Computed values

MACE-MPA-0 (machine-learned potential) gives ordered CdSe0.5Te0.5 in P-4m2 a unit-cell volume of 133.4 Å³ and a number of atoms in the cell of 4.
SevenNet-l3i5 (machine-learned potential) predicts that Co1 Cs2 F6 Na1 in R-3m has a unit-cell volume (hexagonal axes) of 1036 Å³, a number of formula units Z of 6 and a volume per atom of 17.27 Å³.
PET-OMat-S (machine-learned potential) gives Fe1 Mo2 Pt9 in P4/mmm a unit-cell volume of 184.0 Å³ and a number of formula units Z of 1.
PET-OMat-S+D3(BJ) (machine-learned potential) predicts that Cs2 Ge1 I4 in I4/mmm has a unit-cell volume (Z = 2) of 656.3 Å³ and a volume per atom of 46.88 Å³.
MACE-MPA-0 (machine-learned potential) predicts that As2 S3 Se1 Sr1 in P1 has a unit-cell volume (Z = 1) of 201.8 Å³.
GGA-PBEsol gives Ti3Ni in Pm-3n a unit-cell volume (Z = 2) of 115.8 Å³ and a volume per atom of 14.48 Å³.
rev-vdW-DF2 predicts that Mo1 S2 Te2 W1 in P-6m2 has a unit-cell volume of 128.2 Å³ and a number of formula units Z of 1.
GGA-PBEsol gives Al5 Ir1 in Pmmm a unit-cell volume (6 atoms) of 89.70 Å³.
SevenNet-0 (machine-learned potential) predicts that Al1 W3 in P2/m has a unit-cell volume (Z = 1) of 63.19 Å³.
r²SCAN gives Al1 As2 Ga2 Sb1 in Cm a unit-cell volume (Z = 2) of 297.0 Å³.
GGA-PBE gives Ag2 Ba1 Ge1 S4 in I-42m a unit-cell volume of 394.9 Å³, a number of atoms in the cell of 16 and a volume per atom of 24.68 Å³.
r²SCAN gives F1 Nb1 O7 Ta2 in Cm a unit-cell volume of 316.1 Å³ and a number of formula units Z of 2.
GGA-PBEsol predicts that Cd5 F5 Li1 O3 in R3m has a unit-cell volume (hexagonal axes, 42 atoms) of 625.6 Å³.
r²SCAN gives Al2S3 in R-3c a unit-cell volume (hexagonal axes) of 517.2 Å³ and a number of formula units Z of 6.
GGA-PBEsol predicts that Al2 Ga1 In1 N4 in I-4 has a unit-cell volume of 188.6 Å³ and a number of formula units Z of 2.
HSE gives γ-TiAl a unit-cell volume of 32.58 Å³ and a number of formula units Z of 1.
PET-OMat-S (machine-learned potential) predicts that Ni3Sn in P63/mmc has a unit-cell volume (Z = 2) of 103.2 Å³ and a volume per atom of 12.90 Å³.
r2SCAN+D3(BJ) gives Zr3Sn in Pmmn a unit-cell volume (Z = 2) of 176.4 Å³.
r²SCAN gives AlGa3N3P in Cm a unit-cell volume (16 atoms) of 210.9 Å³.
PBE+D3(BJ) gives SnPtS4 in P2/m a unit-cell volume (6 atoms) of 120.4 Å³.
HSE gives Mg1 Ni2 in Pnma a unit-cell volume of 148.6 Å³ and a number of formula units Z of 4.
rVV10 gives PdSe2 in P63/mmc a unit-cell volume of 131.3 Å³, a number of formula units Z of 2 and a volume per atom of 21.88 Å³.
GGA-PBEsol gives Mg2 Si1 in Fm-3m a unit-cell volume (12 atoms) of 253.0 Å³.
vdW-DF predicts that Ga1 In1 La1 Ni1 in Cmmm has a unit-cell volume (16 atoms) of 371.7 Å³ and a volume per atom of 23.23 Å³.
DFT-LDA predicts that Cd1 Ga2 Se2 in R-3m has a unit-cell volume (hexagonal axes, 15 atoms) of 376.7 Å³.
PET-OMat-S (machine-learned potential) gives Sc2NiZn3 in R-3m a unit-cell volume (hexagonal axes) of 290.0 Å³ and a number of atoms in the cell of 18.
PET-OMAD-S (machine-learned potential) gives cubic antiperovskite Sr3NSb a unit-cell volume (5 atoms) of 135.1 Å³.
GGA-PBEsol predicts that Fe1 Ga1 Mn1 W1 in F-43m has a unit-cell volume (16 atoms) of 195.1 Å³.
r²SCAN predicts that Y2MnRu2 in Immm has a unit-cell volume (Z = 2) of 200.8 Å³.
MACE-MPA-0 (machine-learned potential) gives Al1 Ta1 Ti2 W4 in P4/mmm a unit-cell volume (Z = 1) of 128.4 Å³.
r2SCAN+rVV10 gives CsNaLa2O4 in P2/m a unit-cell volume of 308.2 Å³ and a number of atoms in the cell of 16.
r²SCAN predicts that MgSnO3 in R32 has a unit-cell volume (hexagonal axes) of 337.4 Å³ and a number of atoms in the cell of 30.